Calculated properties

At the r2SCAN level, Ba2HfNbTe6 in P4/mmm shows a net moment of 0.00 μB/formula unit.

At the r2SCAN level, ScCoRhGa in F-43m shows a net moment of 0.00 μB/formula unit.

At the r2SCAN level, zinc-blende yttrium nitride shows a net moment of 0.00 μB/formula unit.

According to r2SCAN, xenotime-type lutetium arsenate has a net moment of 0.00 μB/formula unit.

At the r2SCAN level, FeAl₅ in I4/mcm shows a net moment of 0.00 μB/formula unit.

According to r2SCAN, HoNiSb₂ in P4/nmm (remark: 4f moments left out) has a net moment of 0.00 μB/formula unit.

At the r2SCAN level, SrMn3InAl7Te16 in P1 shows a net moment of 0.00 μB/formula unit.

According to r2SCAN, Ba₂(AsO₄)F in Pnnm has a net moment of 0.00 μB/formula unit.

According to HSE06, Y2GeO5 in C2/c has a net moment of 0.00 μB/formula unit.

According to r2SCAN+rVV10, HoErOsB₆ in Pbam (remark: 4f moments left out) has a net moment of 0.00 μB/formula unit.

At the PBE level, TaNi2Be in Fm-3m shows a net moment of 0.00 μB/formula unit.

According to r2SCAN+U, Zn2CoTeO6 in C2/c has a net moment of 0.00 μB/formula unit.

At the r2SCAN+rVV10 level, B2H5Cl in P21 shows a net moment of 0.00 μB/formula unit.

At the r2SCAN level, nickel orthotellurate in R3 (remark: the magnetic order is undecided) shows a net moment of 0.00 μB/formula unit.

According to r2SCAN, Sr2(CN2)Br2 in C2/m has a net moment of 0.00 μB/formula unit.

According to r2SCAN, Tl₂U₃NpO₁₂ in R-3m has a net moment of 3.00 μB/formula unit.